With r2SCAN, we obtain for ClHg2P3 [C2/c] a vibrational free energy (50 K) of 35 meV/atom, a vibrational free energy (100 K) of 30 meV/atom, a vibrational free energy (200 K) of 7 meV/atom, a vibrational free energy (298 K) of -25 meV/atom, a vibrational free energy (600 K) of -166 meV/atom and a vibrational free energy (1000 K) of -411 meV/atom.
With HSE06, we obtain for C16H13N3O4S2 [P-1] a theoretical band gap of 3.68 eV.
Calculations on Ag2Sc3Y [Pmc21] with r2SCAN yield a permittivity at 633 nm (ε1) of -2.8 and a permittivity at 633 nm (ε2) of 14.
Calculations on AlAs3Cl4S5 [P21/m] with r²SCAN+rVV10 yield a mean Bader basin volume (Al) of 4.5 Å³, a mean Bader basin volume (As) of 20.6 Å³, a mean Bader basin volume (S) of 27.4 Å³ and a mean Bader basin volume (Cl) of 33.1 Å³.
Calculations on Br8Co2CsY [C2/m] with r²SCAN+U+rVV10 yield a distance to the next valence band of its spin of 0.04 eV.
With r²SCAN with HSE06 band edges, we obtain for a vacant calcium site in perovskite calcium zirconium sulfide [Pnma] (under the most favorable growth conditions for the defect) (remark: further charges may be stable) a formation energy with Fermi level at valence band top (charge +4) of 0.22 eV, a formation energy with Fermi level at valence band top (charge +2) of 0.63 eV, a formation energy with Fermi level at valence band top (charge 0) of 2.19 eV, a formation energy with Fermi level at valence band top (charge -1) of 3.26 eV and a formation energy with Fermi level at valence band top (charge -2) of 3.56 eV.
Calculations on CrFr2Se2 [Ibam] with r²SCAN+rVV10 yield a mean Bader basin volume (Fr) of 44.3 Å³, a mean Bader basin volume (Cr) of 14.4 Å³ and a mean Bader basin volume (Se) of 40.6 Å³.
Calculations on B7CoNb3 [Cmcm] with r2SCAN yield a bulk modulus of 289 GPa.
Calculations on ordered In0.5Al0.5As [R3m] with r²SCAN+rVV10 yield a mean Bader basin volume (In) of 22.3 Å³, a mean Bader basin volume (Al) of 8.0 Å³ and a mean Bader basin volume (As) of 35.4 Å³.
Calculations on Pd5Zn2Sb [Fmm2] with r2SCAN yield a mean interband ε2 from 800 to 2500 nm of 52.
With r2SCAN, we obtain for Al6PdRh5 [Immm] a states at the Fermi level of 0.46 per eV per atom.
With r2SCAN, we obtain for Nb3In on ZnTe(001) an interface energy of 0.53 J/m².
Calculations on Cu5Sc12Sn [Immm] with r2SCAN yield a states at the Fermi level per eV per atom of its element (Sc 3d) of 0.70, a states at the Fermi level per eV per atom of its element (Cu 3d) of 0.093, a states at the Fermi level per eV per atom of its element (Sn 5s) of 0.012 and a states at the Fermi level per eV per atom of its element (Sn 5p) of 0.12.
Calculations on Cd2Mg2SeTe3 [Amm2] with TASK yield a mean electron effective mass of 0.22 electron masses.
With r2SCAN, we obtain for N4Sr2ThZr [P2/m] an electron density of states mass of 0.47 m_e, an effective density of conduction states at 300 K of 8e+18 per cm³, a distance to the next conduction band of 0.21 eV, a hole mass of 0.44 m_e, a hole density of states mass of 0.48 m_e and an effective density of valence states at 300 K of 8.3e+18 per cm³.
With r2SCAN, we obtain for AuGaO2 [P63/mmc] a mean on site force constant (Au) of 176 N/m, a mean on site force constant (Ga) of 262 N/m and a mean on site force constant (O) of 226 N/m.